Simulation summary

DFT (r2SCAN) run on Li2SrRu2O7 (I4/mmm, tetragonal) finished: conventional cell volume (24 atoms) = 261.1 Å³
r²SCAN+rVV10 run on BaThS3 (Pnma) finished: unit cell volume (20 atoms) = 591.8 Å³
hybrid DFT (HSE06) run on SiSe2 (I-42d) finished: unit cell volume (72 atoms) = 5981 Å³, volume per atom = 83.07 Å³
DFT (r2SCAN) run on Na3Mg (Pm-3m) finished: conventional cell volume (4 atoms) = 130.3 Å³, volume per atom = 32.57 Å³
r²SCAN+rVV10 run on Tl2Zr(BO3)2 (R-3m, rhombohedral) finished: conventional cell volume (hexagonal axes, 33 atoms) = 461.0 Å³
DFT-PBEsol run on magnesium orthosilicate (Mg2SiO4) (Pbam, orthorhombic) finished: volume of the conventional unit cell (Z = 2) = 123.7 Å³
DFT (r2SCAN) run on BaZn2Al5 (Immm, orthorhombic) finished: cell volume V (Z = 2) = 319.3 Å³
DFT (r2SCAN) run on LaBe3N3 (Pm-3n, cubic) finished: cell volume (14 atoms) = 126.7 Å³
DFT (r2SCAN) run on LiMg2OsH5 (I4mm, tetragonal) finished: conventional cell volume = 157.9 Å³, number of formula units Z = 2, volume per atom = 8.770 Å³
DFT (r2SCAN) run on CoPSe (P21/c) finished: volume of the unit cell = 178.2 Å³, number of formula units Z = 4
DFT-PBEsol run on SrRu2As2 (I4/mmm, tetragonal) finished: cell volume (10 atoms) = 190.4 Å³
SCAN run on spinel ZnSc2S4 finished: volume of the unit cell = 1147 Å³, number of formula units Z = 8